- ZrPbTe [P4/nmm]: DFT (PBEsol) S(298.15 K) 125.85 J/(mol K)
- Ti-Ru-Al compound Ti5Ru6Al [Immm, orthorhombic]: DFT (r2SCAN) hull distance 0.0 meV atom⁻¹, cohesive energy per atom 6.26 eV atom⁻¹, DOS at the Fermi level 0.23 per eV per atom, γ_bare 6.5 mJ/(mol K²), volumetric mass density 8.49 g/cc
- CoTi3Sn3SeS [P-6, hexagonal]: PBEsol+DMFT electronic specific-heat coefficient γ 23.904 mJ/(mol K²)
- Ti-Mo-Al compound Ti3MoAl2 [P4/mmm, tetragonal]: PBEsol+DMFT electronic specific-heat coefficient γ 9.672 mJ/(mol K²)
- Mo-Mn-Pt compound MoMn2Pt [C2/m, monoclinic]: PBEsol+DMFT electronic specific-heat coefficient γ 29.832 mJ/(mol K²)
- Ti-Au-Sn compound TiAuSn [P63mc, hexagonal]: DFT (r2SCAN) hull distance 112 meV atom⁻¹, cohesive energy per atom 4.05 eV atom⁻¹, DOS at the Fermi level 0.28 per eV per atom, γ_bare 1.98 mJ/(mol K²), volumetric mass density 10.23 g/cc, ΔHf (incl. SOC) -0.279 eV atom⁻¹
- lead tantalum fluoride PbTaF7 [P21/m, monoclinic]: DFT (r2SCAN) vibrational entropy S_vib at T = 50 K 36.9 J/(mol K), vibrational entropy S_vib at T = 100 K 90.9 J/(mol K), vibrational entropy S_vib at T = 200 K 180.9 J/(mol K), vibrational entropy S_vib at T = 298 K 251.1 J/(mol K), vibrational entropy S_vib at T = 600 K 393.3 J/(mol K), vibrational entropy S_vib at T = 1000 K 504.0 J/(mol K)
- CuSr2O2Br2 [I4/mmm, tetragonal]: r²SCAN+rVV10 vibrational entropy S_vib at T = 50 K 22.4 J/(mol K), vibrational entropy S_vib at T = 100 K 74.2 J/(mol K), vibrational entropy S_vib at T = 200 K 160.3 J/(mol K), vibrational entropy S_vib at T = 298 K 220.5 J/(mol K), vibrational entropy S_vib at T = 600 K 336.7 J/(mol K), vibrational entropy S_vib at T = 1000 K 424.2 J/(mol K)
- Sc5Al2Sn [I4/mcm]: DFT (r2SCAN) hull distance 30 meV atom⁻¹, cohesive energy per atom 4.31 eV atom⁻¹, DOS at the Fermi level 0.62 per eV per atom, γ_bare 11.60 mJ/(mol K²), volumetric mass density 3.75 g/cc, ΔHf (incl. SOC) -0.489 eV atom⁻¹
- yttrium uranium phosphide Y4UP5 [Immm, orthorhombic]: DFT (r2SCAN) hull distance 2 meV atom⁻¹, cohesive energy per atom 5.66 eV atom⁻¹, DOS at the Fermi level 0.18 per eV per atom, γ_bare 4.2 mJ/(mol K²), volumetric mass density 5.43 g/cc, ΔHf (incl. SOC) -1.774 eV atom⁻¹
- lanthanum platinum boride La3Pt13B2 [P6/mmm, hexagonal]: DFT (r2SCAN) hull distance 19 meV atom⁻¹, cohesive energy per atom 6.30 eV atom⁻¹, DOS at the Fermi level 0.73 per eV per atom, γ_bare 30.8 mJ/(mol K²), volumetric mass density 15.76 g/cc, ΔHf (incl. SOC) -0.827 eV atom⁻¹
- W2LaGe2C [P4/mmm, tetragonal]: DFT (r2SCAN) hull distance 105 meV atom⁻¹, cohesive energy per atom 6.21 eV atom⁻¹, DOS at the Fermi level 0.37 per eV per atom, γ_bare 5.22 mJ/(mol K²), volumetric mass density 10.82 g/cc, ΔHf (incl. SOC) -0.327 eV atom⁻¹